| Formula | Symmetry | Case | Theory | Remark | Result |
|---|---|---|---|---|---|
| luzonite-type In0.75Ga0.25As | P-43m | In-on-Ga antisite defect, at the defect's most favorable μ limit | r2SCAN+rVV10 with HSE06 band edges | Its formation energy is below zero at every Fermi level, so either the crystal takes up this defect in bulk, or a competing phase that would limit it isn't listed | energy of formation for net charge 0 with the electron chemical potential at the VBM -0.12 eV |
| K2SrP4O12 | I-4 | N at the O position, Wyckoff site 8g, x = 0.05, y = 0.8, z = 0.57, growth conditions minimizing the defect's E_form | r2SCAN with HSE06 band edges | - | energy of formation for net charge +1 with the electron chemical potential at the VBM 1.61 eV; energy of formation for net charge 0 with the electron chemical potential at the VBM 2.19 eV; energy of formation for net charge -1 with the electron chemical potential at the VBM 5.05 eV |
| ordered GeTe0.75Se0.25 | R3m | Se vacancy, at the defect's most favorable μ limit | r2SCAN+rVV10 with HSE06 band edges | - | energy of formation for net charge +2 with the electron chemical potential at the VBM 1.36 eV; energy of formation for net charge +1 with the electron chemical potential at the VBM 1.42 eV; energy of formation for net charge 0 with the electron chemical potential at the VBM 1.35 eV |
| Cu2CdSiTe2Se2 | Fmm2 | Al on Si's site, in the growth that favours it most | r2SCAN+rVV10 with HSE06 band edges | - | energy of formation for net charge 0 with the electron chemical potential at the VBM 0.80 eV; energy of formation for net charge -1 with the electron chemical potential at the VBM 0.84 eV |
| Ba2TeSe2 | I4/mmm | Sb on Se's site, in the growth that favours it most | r2SCAN+rVV10 with HSE06 band edges | further charges may be stable | energy of formation for net charge +3 with the electron chemical potential at the VBM 1.72 eV; energy of formation for net charge +2 with the electron chemical potential at the VBM 2.00 eV; energy of formation for net charge +1 with the electron chemical potential at the VBM 2.19 eV; energy of formation for net charge 0 with the electron chemical potential at the VBM 2.75 eV; energy of formation for net charge -1 with the electron chemical potential at the VBM 3.68 eV |
| BaZnPF | P4/nmm | Li at the Zn position, at the defect's most favorable μ limit | r2SCAN with HSE06 band edges | - | energy of formation for net charge 0 with the electron chemical potential at the VBM 0.44 eV; energy of formation for net charge -1 with the electron chemical potential at the VBM 0.49 eV |
| Bi2MgO4 | C2/m | Bi-on-Mg antisite defect, at the defect's most favorable μ limit | r2SCAN with HSE06 band edges | further charges may be stable | energy of formation for net charge +3 with the electron chemical potential at the VBM -3.85 eV; energy of formation for net charge +2 with the electron chemical potential at the VBM -2.42 eV; energy of formation for net charge +1 with the electron chemical potential at the VBM -1.32 eV; energy of formation for net charge -1 with the electron chemical potential at the VBM 4.75 eV; energy of formation for net charge -2 with the electron chemical potential at the VBM 7.92 eV; energy of formation for net charge -3 with the electron chemical potential at the VBM 10.78 eV |
| stannite Ag2CdSnS4 | - | vanadium at the Sn position, at the defect's most favorable μ limit | r2SCAN+rVV10 with HSE06 band edges | - | energy of formation for net charge +1 with the electron chemical potential at the VBM 0.21 eV; energy of formation for net charge 0 with the electron chemical potential at the VBM 0.80 eV; energy of formation for net charge -1 with the electron chemical potential at the VBM 2.09 eV |
| AgZn2AlTe4 | I-42m | Al vacancy, at the defect's most favorable μ limit | r2SCAN+rVV10 with HSE06 band edges | further charges may be stable | energy of formation for net charge +3 with the electron chemical potential at the VBM 1.90 eV; energy of formation for net charge +2 with the electron chemical potential at the VBM 1.96 eV; energy of formation for net charge +1 with the electron chemical potential at the VBM 2.07 eV; energy of formation for net charge 0 with the electron chemical potential at the VBM 1.71 eV; energy of formation for net charge -1 with the electron chemical potential at the VBM 2.19 eV; energy of formation for net charge -2 with the electron chemical potential at the VBM 3.19 eV |
| ordered Ga0.875Al0.125As | F-43m | Al-on-Ga antisite defect, Wyckoff site 24g, x = 0.0, y = 0.25, z = 0.25, growth conditions minimizing the defect's E_form | r2SCAN with HSE06 band edges | - | energy of formation for net charge 0 with the electron chemical potential at the VBM 0.02 eV |
| SrMg2As2 | P-3m1 | Li on Sr's site, in the growth that favours it most | r2SCAN+rVV10 with HSE06 band edges | - | energy of formation for net charge 0 with the electron chemical potential at the VBM 1.41 eV; energy of formation for net charge -1 with the electron chemical potential at the VBM 1.46 eV |
| MgGaF5 | C2221 | Er at the Mg position, at the defect's most favorable μ limit | r2SCAN with HSE06 band edges | - | energy of formation for net charge +1 with the electron chemical potential at the VBM -4.50 eV; energy of formation for net charge 0 with the electron chemical potential at the VBM 2.34 eV; energy of formation for net charge -1 with the electron chemical potential at the VBM 9.96 eV |
| Ag2GeTeS2 | Imm2 | H at an interstitial site, at the defect's most favorable μ limit | r2SCAN+rVV10 with HSE06 band edges | - | energy of formation for net charge +1 with the electron chemical potential at the VBM 0.71 eV; energy of formation for net charge -1 with the electron chemical potential at the VBM 2.35 eV |
| ZnAl10O16 | R3m | N at the O position, 9b lattice site, (x, y, z) = (0.15, 0.85, 0.27), growth limit where this defect forms most easily | r2SCAN with HSE06 band edges | further charges may be stable | energy of formation for net charge 0 with the electron chemical potential at the VBM 2.70 eV; energy of formation for net charge -1 with the electron chemical potential at the VBM 4.74 eV |
| SiSe2 | P21/c | Se on Si's site, site 4e at 0.34 0.15 0.72, in the growth that favours it most | r2SCAN+rVV10 with HSE06 band edges | - | energy of formation for net charge +2 with the electron chemical potential at the VBM 0.43 eV; energy of formation for net charge +1 with the electron chemical potential at the VBM 0.74 eV; energy of formation for net charge 0 with the electron chemical potential at the VBM 1.21 eV; energy of formation for net charge -1 with the electron chemical potential at the VBM 3.20 eV; energy of formation for net charge -2 with the electron chemical potential at the VBM 5.72 eV |
| CsBF4 | Pnma | interstitial F, in the growth that favours it most | r2SCAN with HSE06 band edges | - | energy of formation for net charge +1 with the electron chemical potential at the VBM 0.77 eV; energy of formation for net charge 0 with the electron chemical potential at the VBM 1.62 eV; energy of formation for net charge -1 with the electron chemical potential at the VBM 5.32 eV |
| beta-Si3N4 | - | Ti at the Si position, at the defect's most favorable μ limit | r2SCAN with HSE06 band edges | - | energy of formation for net charge 0 with the electron chemical potential at the VBM 1.47 eV; energy of formation for net charge -1 with the electron chemical potential at the VBM 5.37 eV; energy of formation for net charge -2 with the electron chemical potential at the VBM 10.80 eV; energy of formation for net charge -3 with the electron chemical potential at the VBM 16.82 eV; energy of formation for net charge -4 with the electron chemical potential at the VBM 22.72 eV |
| wurtzite CdS | P63mc | N on S's site, in the growth that favours it most | r2SCAN+rVV10 with HSE06 band edges | - | energy of formation for net charge +3 with the electron chemical potential at the VBM 3.29 eV; energy of formation for net charge +2 with the electron chemical potential at the VBM 2.94 eV; energy of formation for net charge 0 with the electron chemical potential at the VBM 3.45 eV; energy of formation for net charge -1 with the electron chemical potential at the VBM 4.09 eV |
| CaAgSbTe3 | P21/m | Ag-on-Ca antisite defect, at the defect's most favorable μ limit | r2SCAN+rVV10 with HSE06 band edges | - | energy of formation for net charge 0 with the electron chemical potential at the VBM 0.37 eV; energy of formation for net charge -1 with the electron chemical potential at the VBM 0.37 eV; energy of formation for net charge -2 with the electron chemical potential at the VBM 2.01 eV; energy of formation for net charge -3 with the electron chemical potential at the VBM 3.38 eV |
| AlTaO4 | I41md | O vacancy, 8b lattice site, (x, y, z) = (0, 0.2, 0.25), growth limit where this defect forms most easily | r2SCAN with HSE06 band edges | further charges may be stable | energy of formation for net charge +2 with the electron chemical potential at the VBM -4.45 eV; energy of formation for net charge +1 with the electron chemical potential at the VBM -1.08 eV; energy of formation for net charge 0 with the electron chemical potential at the VBM 2.86 eV |
| Zn3Te2Se | Cc | Al at the Zn position, 4a site (0, 0.08, 0), most favorable growth conditions for the defect | r2SCAN+rVV10 with HSE06 band edges | - | energy of formation for net charge +1 with the electron chemical potential at the VBM -0.81 eV; energy of formation for net charge 0 with the electron chemical potential at the VBM 1.40 eV; energy of formation for net charge -1 with the electron chemical potential at the VBM 3.80 eV |
| ordered Ba1.5Sr0.5ZnWO6 | R3m | H at an interstitial site, at the defect's most favorable μ limit | r2SCAN with HSE06 band edges | further charges may be stable | energy of formation for net charge +1 with the electron chemical potential at the VBM -1.68 eV; energy of formation for net charge 0 with the electron chemical potential at the VBM 1.98 eV; energy of formation for net charge -1 with the electron chemical potential at the VBM 6.63 eV |
| 1T-ZrS2 | - | P at the S position, at the defect's most favorable μ limit | r2SCAN+rVV10 with HSE06 band edges | - | energy of formation for net charge +3 with the electron chemical potential at the VBM -1.40 eV; energy of formation for net charge 0 with the electron chemical potential at the VBM 2.04 eV; energy of formation for net charge -1 with the electron chemical potential at the VBM 2.61 eV |
| ordered Mg0.5Zn0.5O | R-3m | Al at the Mg position, at the defect's most favorable μ limit | r2SCAN with HSE06 band edges | - | energy of formation for net charge +1 with the electron chemical potential at the VBM -2.51 eV; energy of formation for net charge 0 with the electron chemical potential at the VBM 1.94 eV |
| Ag2CdGeTe3Se | Cm | Cr on Ge's site, in the growth that favours it most | r2SCAN+rVV10 with HSE06 band edges | further charges may be stable | energy of formation for net charge +1 with the electron chemical potential at the VBM 1.84 eV; energy of formation for net charge 0 with the electron chemical potential at the VBM 1.53 eV; energy of formation for net charge -1 with the electron chemical potential at the VBM 2.11 eV; energy of formation for net charge -2 with the electron chemical potential at the VBM 3.22 eV |
| Ba5SnTe6 | C2/m | N at the Te position, most favourable growth environment for this defect, position 4i, (x, y, z) = (0.26, 0, 0.74) | r2SCAN+rVV10 with HSE06 band edges | further charges may be stable | energy of formation for net charge +3 with the electron chemical potential at the VBM 3.17 eV; energy of formation for net charge +2 with the electron chemical potential at the VBM 3.61 eV; energy of formation for net charge +1 with the electron chemical potential at the VBM 4.16 eV; energy of formation for net charge 0 with the electron chemical potential at the VBM 4.48 eV; energy of formation for net charge -1 with the electron chemical potential at the VBM 5.22 eV |
| Ba2CaWO6 | I4/m | Ca-on-Ba antisite defect, at the defect's most favorable μ limit | r2SCAN with HSE06 band edges | - | energy of formation for net charge +2 with the electron chemical potential at the VBM -0.74 eV |
| ordered Mg0.5Hg0.5SnAs2 | I-4 | Hg-on-Mg antisite defect, at the defect's most favorable μ limit | r2SCAN+rVV10 with HSE06 band edges | - | energy of formation for net charge 0 with the electron chemical potential at the VBM 0.10 eV |
| Zn2As2O7 | C2/c | Li at the Zn position, 8f (0.18, 0.31, 0.71), growth conditions giving the lowest defect formation energy | r2SCAN with HSE06 band edges | further charges may be stable | energy of formation for net charge +1 with the electron chemical potential at the VBM 2.20 eV; energy of formation for net charge 0 with the electron chemical potential at the VBM 1.91 eV; energy of formation for net charge -1 with the electron chemical potential at the VBM 3.17 eV |
| K3Ge(OH)S3·H2O | P-1 | Sb at the Ge position, assuming phase equilibrium with the bulk decomposition products | r2SCAN with HSE06 band edges | further charges may be stable | energy of formation for net charge +1 with the electron chemical potential at the VBM -0.61 eV; energy of formation for net charge 0 with the electron chemical potential at the VBM 1.71 eV; energy of formation for net charge -1 with the electron chemical potential at the VBM 4.06 eV |
| kermesite (Sb2OS2) | P-1 | S on O's site, site 2i at 0.07 0.91 0.07, in the growth that favours it most | r2SCAN+rVV10 with HSE06 band edges | further charges may be stable | energy of formation for net charge -2 with the electron chemical potential at the VBM 5.48 eV |
| ordered AlSb0.75As0.25 | P-43m | Sb vacancy, at the defect's most favorable μ limit | r2SCAN+rVV10 with HSE06 band edges | further charges may be stable | energy of formation for net charge +3 with the electron chemical potential at the VBM 2.73 eV; energy of formation for net charge +2 with the electron chemical potential at the VBM 2.77 eV; energy of formation for net charge +1 with the electron chemical potential at the VBM 2.57 eV; energy of formation for net charge 0 with the electron chemical potential at the VBM 3.18 eV; energy of formation for net charge -1 with the electron chemical potential at the VBM 3.66 eV; energy of formation for net charge -2 with the electron chemical potential at the VBM 5.14 eV |